Calculated properties

When the H_i–Va_Si complex in zircon (ZrSiO4) is calculated with DFT (r2SCAN) (remark: the host may rearrange around v_Si–H_i(+1); v_Si(0) can rearrange into a lower defect; the host may rearrange around v_Si(0); v_Si can rearrange into a lower defect), the Eb (Va_Si^{0} + H_i^{+1} -> (Va_Si–H_i)^{+1}, positive = bound) is 2.14 eV.
We ran hybrid DFT (HSE06) on the Ga_Mg–B_Mg complex in MgO (remark: B_Mg–Ga_Mg(-3) has rearranged away from the named sites; the host may rearrange around B_Mg–Ga_Mg(-3); some electrons of B_Mg–Ga_Mg(-3) may be the host's own; some electrons of B_Mg(-2) may be the host's own) and found that its Eb (Fermi energy at the conduction band edge, positive = bound) is 1.59 eV.
When the W_Hf–Si_Hf complex in monoclinic HfO2 (P2_1/c, no. 14) is calculated with DFT (r2SCAN) (remark: some electrons of Si_Hf–W_Hf(-3) may be the host's own; some electrons of Si_Hf(-2) may be the host's own), the Eb (Si_Hf^{-2} + W_Hf^{-1} -> (Si_Hf–W_Hf)^{-3}, positive = bound) is -0.35 eV.
When P on C's site next to interstitial C in C (Fd-3m) is calculated with hybrid DFT (HSE06), the Eb (P_C^{+1} + C_i^{+1} -> (P_C–C_i)^{+2}, positive = bound) is -0.03 eV.
When the Va_Hf–F_O complex in HfZrO4 (Pc, no. 7) (an ordered alloy) is calculated with PBE0 (remark: the host may rearrange around F_O–v_Hf(0); F_O–v_Hf can rearrange into a lower defect; the host may rearrange around v_Hf(-1); v_Hf can rearrange into a lower defect), the Eb (F_O^{+1} + Va_Hf^{-1} -> (F_O–Va_Hf)^{0}, positive = bound) is 0.94 eV.
We ran DFT (r2SCAN) on the Va_Mo–Ti_Mo complex in molybdenite (MoS2) (P6_3/mmc, no. 194) and found that its Eb (Ti_Mo^{-1} + Va_Mo^{0} -> (Ti_Mo–Va_Mo)^{-1}, positive = bound) is 0.77 eV and its Eb (Ti_Mo^{-1} + Va_Mo^{-1} -> (Ti_Mo–Va_Mo)^{-2}, positive = bound) is 0.46 eV.
We ran hybrid DFT (HSE06) on Mg on Zn's site next to a vacancy of Ga in InGaZnO4 (P2/m) (an ordered alloy) (remark: the host may rearrange around Mg_Zn–v_Ga(0); the host may rearrange around v_Ga(0); v_Ga can rearrange into a lower defect) and found that its Eb (Mg_Zn^{0} + Va_Ga^{0} -> (Mg_Zn–Va_Ga)^{0}, positive = bound) is 0.07 eV.
When the Si_Y–N_O complex in bixbyite Y2O3 is calculated with DFT (r2SCAN) (remark: N_O–Si_Y(+5) has rearranged away from the named sites; N_O–Si_Y(+5) may not be converged), the Eb (N_O^{+4} + Si_Y^{+1} -> (N_O–Si_Y)^{+5}, positive = bound) is 0.82 eV.
When a vacancy of S next to a vacancy of Zn in zinc-blende ZnS (F-43m) is calculated with hybrid DFT (HSE06), the Eb (Fermi energy at mid-gap, positive = bound) is 2.28 eV, the Eb (Fermi energy at the conduction band edge, positive = bound) is 0.49 eV and the Eb (neutral pair from neutral constituents, positive = bound) is 3.79 eV.
When the H_i–N_O complex in A-La2O3 is calculated with hybrid DFT (HSE06) (remark: N_O–H_i(+5) may not be converged; N_O(+4) may not be converged), the Eb (N_O^{+4} + H_i^{+1} -> (N_O–H_i)^{+5}, positive = bound) is -0.29 eV.
We ran hybrid DFT (HSE06) on the C_Si–B_Si complex in zinc-blende SiGe (F-43m, no. 216) (an ordered alloy) (remark: B_Si–C_Si(-1) can rearrange into a lower defect; B_Si(-1) can rearrange into a lower defect; C_Si(0) can rearrange into a lower defect) and found that its Eb (B_Si^{-1} + C_Si^{0} -> (B_Si–C_Si)^{-1}, positive = bound) is -0.12 eV.
We ran DFT (r2SCAN) on the H_i–Va_O complex in beta-Ga2O3 and found that its Eb (Va_O^{+2} + H_i^{+1} -> (Va_O–H_i)^{+3}, positive = bound) is -0.50 eV.
When a vacancy of Al next to interstitial H in theta-Al2O3 (C2/m) is calculated with hybrid DFT (HSE06) (remark: v_Al(+2) can rearrange into a lower defect; the host may rearrange around v_Al(+2)), the Eb (Fermi energy at the valence band edge, positive = bound) is 0.02 eV.
We ran hybrid DFT (HSE06) on the Va_P–Va_Ga complex in GaP (remark: the host may rearrange around v_Ga–v_P(-4); v_Ga can rearrange into a lower defect; v_P can rearrange into a lower defect) and found that its Eb (Va_Ga^{-3} + Va_P^{-1} -> (Va_Ga–Va_P)^{-4}, positive = bound) is 0.50 eV.
When the Mg_Zr–C_O complex in monoclinic ZrO2 (P2_1/c, no. 14) is calculated with hybrid DFT (HSE06) (remark: the host may rearrange around C_O–Mg_Zr(+6); C_O–Mg_Zr(+6) may not be converged; C_O(+6) may not be converged; the host may rearrange around Mg_Zr(+2)), the Eb (Fermi level at the host's own trapped hole's level, positive = bound) is 1.10 eV.
When the Se_As–Se_As complex in GaAs is calculated with hybrid DFT (HSE06), the Eb (Se_As^{+1} + Se_As^{+1} -> (Se_As–Se_As)^{+2}, positive = bound) is -0.28 eV.